Computed values

Bi1 Ca3 O6 (space group No. 148) by r²SCAN → average atomic basin volume of calcium from Bader analysis 12.3 Å³, average atomic basin volume of bismuth from Bader analysis 12.7 Å³, average atomic basin volume of oxygen from Bader analysis 17.0 Å³
Eu1 Hg2 (space group No. 191) by r²SCAN → average atomic basin volume of europium from Bader analysis 21.4 Å³, average atomic basin volume of mercury from Bader analysis 29.3 Å³
MgRuPtGa (space group Pmmm) by r²SCAN → average atomic basin volume of magnesium from Bader analysis 4.8 Å³, average atomic basin volume of ruthenium from Bader analysis 19.1 Å³, average atomic basin volume of platinum from Bader analysis 21.7 Å³, average atomic basin volume of gallium from Bader analysis 12.0 Å³
Br4 Cl2 Se1 Tl2 (space group No. 139) by r²SCAN+rVV10 → average atomic basin volume of thallium from Bader analysis 30.8 Å³, average atomic basin volume of selenium from Bader analysis 14.6 Å³, average atomic basin volume of bromine from Bader analysis 31.9 Å³, average atomic basin volume of chlorine from Bader analysis 28.0 Å³
In5 Ni1 Pd1 Sr1 (space group No. 44) by r²SCAN → average atomic basin volume of strontium from Bader analysis 21.2 Å³, average atomic basin volume of nickel from Bader analysis 18.1 Å³, average atomic basin volume of palladium from Bader analysis 23.7 Å³, average atomic basin volume of indium from Bader analysis 24.0 Å³
C9H14CdKN3O10 (space group P-1) by r²SCAN+rVV10 → average atomic basin volume of potassium from Bader analysis 19.6 Å³, average atomic basin volume of cadmium from Bader analysis 16.4 Å³, average atomic basin volume of carbon from Bader analysis 5.9 Å³, average atomic basin volume of oxygen from Bader analysis 16.9 Å³, average atomic basin volume of nitrogen from Bader analysis 11.2 Å³, average atomic basin volume of hydrogen from Bader analysis 4.1 Å³
Cu1 P8 Ti11 (space group No. 55) by r²SCAN → average atomic basin volume of titanium from Bader analysis 10.4 Å³, average atomic basin volume of copper from Bader analysis 14.0 Å³, average atomic basin volume of phosphorus from Bader analysis 21.1 Å³
Rh7 Y3 Zn2 (space group No. 166) by r²SCAN → average atomic basin volume of yttrium from Bader analysis 14.9 Å³, average atomic basin volume of rhodium from Bader analysis 19.0 Å³, average atomic basin volume of zinc from Bader analysis 13.0 Å³
C17H10N4O5 (space group No. 15) by r²SCAN+rVV10 → average atomic basin volume of carbon from Bader analysis 8.8 Å³, average atomic basin volume of hydrogen from Bader analysis 4.2 Å³, average atomic basin volume of oxygen from Bader analysis 16.6 Å³, average atomic basin volume of nitrogen from Bader analysis 12.6 Å³
Ni9 Sr1 Zn4 (space group No. 140) by r²SCAN → average atomic basin volume of strontium from Bader analysis 17.4 Å³, average atomic basin volume of nickel from Bader analysis 12.9 Å³, average atomic basin volume of zinc from Bader analysis 12.7 Å³
TlAg2MoBr8 (space group P-1) by r²SCAN+U+rVV10 → average atomic basin volume of thallium from Bader analysis 20.0 Å³, average atomic basin volume of silver from Bader analysis 19.9 Å³, average atomic basin volume of molybdenum from Bader analysis 15.2 Å³, average atomic basin volume of bromine from Bader analysis 33.2 Å³
C14H11ErN2O11 (space group No. 2) by r²SCAN+rVV10 → average atomic basin volume of nitrogen from Bader analysis 12.3 Å³, average atomic basin volume of hydrogen from Bader analysis 3.2 Å³, average atomic basin volume of erbium from Bader analysis 12.1 Å³, average atomic basin volume of carbon from Bader analysis 8.4 Å³, average atomic basin volume of oxygen from Bader analysis 15.9 Å³
Ag4 Sn2 Sr1 (space group No. 136) by r²SCAN → average atomic basin volume of strontium from Bader analysis 20.0 Å³, average atomic basin volume of silver from Bader analysis 21.2 Å³, average atomic basin volume of tin from Bader analysis 27.4 Å³
C10H7CuN7O (space group P-1) by r²SCAN+rVV10 → average atomic basin volume of copper from Bader analysis 9.8 Å³, average atomic basin volume of carbon from Bader analysis 8.8 Å³, average atomic basin volume of oxygen from Bader analysis 12.8 Å³, average atomic basin volume of nitrogen from Bader analysis 17.9 Å³, average atomic basin volume of hydrogen from Bader analysis 5.3 Å³
La12CuIn3 (space group P4/mmm) by r²SCAN → average atomic basin volume of lanthanum from Bader analysis 29.8 Å³, average atomic basin volume of copper from Bader analysis 30.2 Å³, average atomic basin volume of indium from Bader analysis 40.8 Å³
Yb2RuH6 (space group Fm-3m) by r²SCAN → average atomic basin volume of ytterbium from Bader analysis 15.5 Å³, average atomic basin volume of ruthenium from Bader analysis 16.0 Å³, average atomic basin volume of hydrogen from Bader analysis 7.2 Å³
Cr1 Pt14 W1 (space group No. 123) by r²SCAN → average atomic basin volume of tungsten from Bader analysis 12.2 Å³, average atomic basin volume of chromium from Bader analysis 9.2 Å³, average atomic basin volume of platinum from Bader analysis 15.8 Å³
1T-hafnium diselenide (space group No. 164) by r²SCAN+rVV10 → average atomic basin volume of hafnium from Bader analysis 13.0 Å³, average atomic basin volume of selenium from Bader analysis 31.3 Å³
Na2YScO4 (space group P2/m) by r²SCAN → average atomic basin volume of sodium from Bader analysis 8.2 Å³, average atomic basin volume of yttrium from Bader analysis 12.1 Å³, average atomic basin volume of scandium from Bader analysis 8.7 Å³, average atomic basin volume of oxygen from Bader analysis 16.1 Å³
Mn1 Te4 Y2 (space group No. 227) by r²SCAN+rVV10 → average atomic basin volume of yttrium from Bader analysis 16.3 Å³, average atomic basin volume of manganese from Bader analysis 17.7 Å³, average atomic basin volume of tellurium from Bader analysis 46.9 Å³
Br3 Cl4 H1 Rb8 (space group No. 166) by r²SCAN+rVV10 → average atomic basin volume of rubidium from Bader analysis 29.9 Å³, average atomic basin volume of hydrogen from Bader analysis 29.1 Å³, average atomic basin volume of bromine from Bader analysis 47.2 Å³, average atomic basin volume of chlorine from Bader analysis 40.5 Å³
SrAg2InSe4 (space group I-42m) by r²SCAN+rVV10 → average atomic basin volume of silver from Bader analysis 22.3 Å³, average atomic basin volume of strontium from Bader analysis 19.6 Å³, average atomic basin volume of indium from Bader analysis 19.0 Å³, average atomic basin volume of selenium from Bader analysis 30.3 Å³
Au4 Pd1 Sc5 (space group No. 123) by r²SCAN → average atomic basin volume of scandium from Bader analysis 11.0 Å³, average atomic basin volume of palladium from Bader analysis 25.5 Å³, average atomic basin volume of gold from Bader analysis 27.6 Å³
Gd3Pd6Sb5 (space group Pmmn) by r²SCAN → average atomic basin volume of gadolinium from Bader analysis 18.4 Å³, average atomic basin volume of palladium from Bader analysis 20.1 Å³, average atomic basin volume of antimony from Bader analysis 24.1 Å³
TlCdRhCl6 (space group P312) by r²SCAN+rVV10 → average atomic basin volume of thallium from Bader analysis 32.3 Å³, average atomic basin volume of cadmium from Bader analysis 16.1 Å³, average atomic basin volume of rhodium from Bader analysis 13.2 Å³, average atomic basin volume of chlorine from Bader analysis 29.6 Å³
Al2 Cr1 Ir2 Pd1 Ti2 (space group No. 115) by r²SCAN → average atomic basin volume of titanium from Bader analysis 9.1 Å³, average atomic basin volume of chromium from Bader analysis 13.3 Å³, average atomic basin volume of iridium from Bader analysis 25.8 Å³, average atomic basin volume of palladium from Bader analysis 18.2 Å³, average atomic basin volume of aluminum from Bader analysis 6.1 Å³
tI32-BaGe3 by r²SCAN → average atomic basin volume of barium from Bader analysis 27.2 Å³, average atomic basin volume of germanium from Bader analysis 23.8 Å³
Mg5 Zr1 (space group No. 123) by r²SCAN → average atomic basin volume of magnesium from Bader analysis 18.9 Å³, average atomic basin volume of zirconium from Bader analysis 39.4 Å³
B1 Cl1 Mg2 N2 (space group No. 61) by r²SCAN → average atomic basin volume of magnesium from Bader analysis 5.6 Å³, average atomic basin volume of boron from Bader analysis 2.9 Å³, average atomic basin volume of nitrogen from Bader analysis 21.1 Å³, average atomic basin volume of chlorine from Bader analysis 29.3 Å³
As2 Ba1 Pd2 Pt1 (space group No. 139) by r²SCAN → average atomic basin volume of barium from Bader analysis 27.7 Å³, average atomic basin volume of palladium from Bader analysis 21.5 Å³, average atomic basin volume of platinum from Bader analysis 29.9 Å³, average atomic basin volume of arsenic from Bader analysis 19.6 Å³
In2Mo3O12 (indium molybdate) (space group No. 60) by r²SCAN → average atomic basin volume of indium from Bader analysis 11.4 Å³, average atomic basin volume of molybdenum from Bader analysis 11.5 Å³, average atomic basin volume of oxygen from Bader analysis 18.6 Å³
Al3 Au4 Sc2 (space group No. 64) by r²SCAN → average atomic basin volume of scandium from Bader analysis 11.8 Å³, average atomic basin volume of gold from Bader analysis 28.6 Å³, average atomic basin volume of aluminum from Bader analysis 7.6 Å³